Compound	Symmetry	Theory	Maximum longitudinal piezoelectric stress coefficient [C/m²]	Longitudinal piezoelectric d constant maximised over direction [pC/N]	max. shear d coefficient [pC/N]	Magnitude of the hydrostatic piezoelectric coefficient dh [pC/N]	Maximum g33 over all directions [mV m/N]	Largest squared electromechanical coupling coefficient for thickness vibration [%]
half-Heusler TaPtGa	-	DFT (r2SCAN)	0.30	1.4	2.5	0.0	6.8	0.1
Rb2HgSnTe4	I-42m	r2SCAN+rVV10 and r2SCAN	0.12	5.7	12.4	0.0	57.3	0.5
La11Y5O24	C2	DFT (r2SCAN)	0.10	0.6	1.2	0.6	4.5	0.0
Cu3Fe4V6O24	#1	r2SCAN+U and HSE06	0.30	3.3	5.5	0.5	21.4	0.4
Mg2ZrSnO6	R3	DFT (r2SCAN)	0.60	2.0	4.6	3.2	16.8	0.9
BaGeB2S6	#1	DFT (r2SCAN)	0.55	12.9	25.7	4.5	135	3.0
boric oxide-I	-	DFT (r2SCAN)	0.20	1.5	3.1	0.0	33.6	0.5
Sr2MnHfS5	#36	r2SCAN and PBEsol+U	0.98	23.6	20.3	18.0	134	11.3
zinc diphosphide (ZnP2)	#33	DFT (r2SCAN)	0.04	0.3	0.6	0.5	3.9	0.0
InAl2P3	#9	DFT (r2SCAN)	0.03	0.3	0.6	0.0	3.2	0.0
MgCd3S4	#215	r2SCAN+rVV10 and r2SCAN	0.39	7.6	13.1	0.0	99.6	2.2
Ta2FePtSn2	#122	DFT (r2SCAN)	1.47	9.3	20.2	0.0	31.6	2.7
Na10Be4Si4O17	P-43m	DFT (r2SCAN)	0.31	4.3	7.5	0.0	61.9	1.1
SiAs4Se8	#216	r2SCAN+rVV10 and r2SCAN	0.33	15.1	26.1	0.0	60.3	0.8
Mg3CdO4	Pmn21	DFT (r2SCAN)	1.52	20.2	24.7	2.1	185	17.9
γ-BaAlF5	P21	DFT (r2SCAN)	0.69	17.2	24.9	8.8	167	7.6